{"compound": "Ge2ZrNbO6", "space_group": "P4/mmm, No. 123", "method": "SevenNet-l3i5 (machine-learned potential)", "volume of the unit cell [Å³]": 138.5, "number of formula units Z": 1, "volume per atom [Å³]": 13.85}
{"compound": "MgSc2HfO6", "space_group": "R-3", "method": "TM", "unit cell volume (hexagonal axes) [Å³]": 360.0, "number of atoms in the cell": 30, "volume per atom [Å³]": 12.00}
{"compound": "P2O2Se", "space_group": "I4/mmm, No. 139", "method": "DFT (r2SCAN)", "volume of the unit cell [Å³]": 126.5, "number of atoms in the cell": 10}
{"compound": "Ba2Zn3Al4Ge", "space_group": "P-4m2", "method": "DFT (r2SCAN)", "volume of the conventional unit cell (10 atoms) [Å³]": 223.9}